monoclinic AlGa4InP6 in Cm by DFT-PBEsol => unit cell volume (24 atoms) 503.4 Å³, volume per atom 20.98 Å³